Computed values

## ZrTiPd2Cu2In2 [P-4m2]
r2SCAN results
lattice constant a: 4.514 Å
lattice constant c: 6.446 Å

## C2H13B11KNO [C2/m]
r2SCAN+rVV10 results
nearest neighbours (N–H): 1.03 Å
nearest neighbours (C–H): 1.10 Å
nearest neighbours (B–H): 1.18 Å
nearest neighbours (C–O): 1.24 Å
nearest neighbours (C–N): 1.33 Å
nearest neighbours (K–H): 2.61 Å

## TiVCo2Bi2 intermetallic [P-4m2]
BLYP results
calculated band gap: 0.0 eV

## indium tin sulfide (InSnS2) [P4/mmm], (102) facet
r2SCAN+rVV10 results
surface energy: 0.2 J/m2

## CuGaTeSe [Cc], calculated at 600 K
r2SCAN+rVV10 results
lattice thermal conductivity (a): 3.9 W/(m K)
lattice thermal conductivity (b): 3.7 W/(m K)
lattice thermal conductivity (c): 4.1 W/(m K)

## K2AsH [Cmcm], neutral vacant K site
r2SCAN results
change of the net moment by a vacancy: 0.92 μB

## brownmillerite Ca2Al2O5
DD-r2SCANH results
calculated widest gap near the Fermi level: 6.930 eV
calculated gap between filled and empty levels: 6.930 eV

## Sb4Te3 [R-3m]
r2SCAN+rVV10 results
vibrational free energy (50 K): 16 meV/atom
vibrational free energy (100 K): 7 meV/atom
vibrational free energy (200 K): -25 meV/atom
vibrational free energy (298 K): -68 meV/atom
vibrational free energy (600 K): -247 meV/atom
vibrational free energy (1000 K): -544 meV/atom